First-principles data

Within PBEsol, orthorhombic Zr2CoRh2Ni3 (F222) is found to have an average bond length from Co to its 12 closest atoms of 2.660 angstrom.